| formula | symmetry | case | method | remark | result |
|---|---|---|---|---|---|
| beta-BiTaO4 | - | platinum-on-bismuth substitution (site 2 of 2), on 1 of 4 sublattice sites | MACE-MPA-0 (machine-learned potential) | - | substitution energy E_sub 3.6 eV |
| P2Te4O13 | P21/c | - | r2SCAN+rVV10 | without LO-TO splitting | ω_max(Γ) 1179 cm-1 |
| Cu2InAlSe2S2 | P1, triclinic | holes | HSE06+SOC | - | (S²σ/τ)_max at room temperature 16 ×10¹⁰ W/(m K² s); (S²σ/τ)_max at T = 600 K 45 ×10¹⁰ W/(m K² s); (S²σ/τ)_max at T = 900 K 67 ×10¹⁰ W/(m K² s) |
| cubic GaP | - | nitrogen-on-phosphorus substitution adjacent to hydrogen at an interstitial site | DFT-HSE06 | shallow levels aren't counted | highest thermodynamically stable charge state 1 e; lowest stable q -1 e |